Simulation summary

r2SCAN run on CsRb2ZnH5 [#140] finished: electrons per atom (filled shells, H 1s) = 1.6, band centre from the valence band top (filled shells, H 1s) = -1.86 eV
r2SCAN+rVV10 run on amorphous Hf-Al-O-N (cation ratio Hf:Al = 89:11, N/(N+O) = 0.07) (remark: a learned potential made the glass) finished: Cahill-Pohl minimum thermal conductivity at 300 K = 0.95 W/(m K), Cahill-Pohl minimum thermal conductivity at high temperature = 1.1 W/(m K), longitudinal speed of sound = 4.91 km/s, transverse speed of sound = 2.56 km/s
r2SCAN with spin–orbit coupling run on Ga7AlAs8 [F-43m] finished: undoped Seebeck coefficient with scattering by density of states (600 K) = -798 μV/K, undoped Seebeck coefficient with scattering by density of states (900 K) = -524 μV/K
r2SCAN run on Lu5Pt3 [#193] finished: reflectance (450 nm) = 52 %, reflectance (550 nm) = 56 %, reflectance (633 nm) = 60 %, reflectance (650 nm) = 60 %
r2SCAN+rVV10 with HSE06 band edges run on F-43m GaAs(110) on P-4m2 Ga2AsP(100) [zincblende (110)] finished: valence offset (film less substrate) = 0.229 eV, conduction offset (film less substrate) = -0.225 eV
r2SCAN run on SrRhZn3 [P4/nmm] finished: formation energy = -0.38 eV/atom
r2SCAN+rVV10 run on C8H8BrN3O2S [#2] finished: quadrupole coupling size (Br) = 561 MHz, highest NQR line (Br) = 281 MHz
r2SCAN+rVV10 run on Ba2HfSeS3 [#71] finished: elastic constant (C11) = 127 GPa, elastic constant (C12) = 22.0 GPa, elastic constant (C13) = 37.2 GPa, elastic constant (C22) = 125 GPa, elastic constant (C23) = 27.6 GPa, elastic constant (C33) = 121 GPa
SevenNet-l3i5 (machine-learned potential) run on Fe5MnSi2 [#115] finished: volume = 10.9 Å³/atom
r2SCAN run on Ta4GaC3 [#194] finished: formation energy = -0.66 eV/atom
r2SCAN shifted to the HSE06 gap run on Tm2S3 [Ia-3] finished: onset of direct absorption at 10 per μm = 4.12 eV, direct absorption at 589 nm = 0.00 per μm, efficiency of an ideal solar cell 0.5 μm thick by direct absorption = 0.3 %
r2SCAN shifted to the HSE06 gap run on Rb4HgF7 [#12] finished: refractive index at 589 nm (nearly perpendicular to the ab plane) = 1.26, refractive index at 589 nm (nearly perpendicular to the ac plane) = 1.09, refractive index at 589 nm (at 11° from a) = 1.27